compound, symmetry, case, theory, result
C5H12CuIN2S, P-1, electrons, HSE06+SOC, S at carrier concentration 1e+18 cm⁻³ and T = 900 K -739 uV/K; S at carrier concentration 1e+19 cm⁻³ and T = 900 K -541 uV/K; S at carrier concentration 1e+20 cm⁻³ and T = 900 K -344 uV/K; S at carrier concentration 1e+21 cm⁻³ and T = 900 K -155 uV/K
CsErZnSe3, Cmcm, -, r2SCAN+rVV10, gravimetric heat capacity at constant volume (298 K) 0.240 J/g·K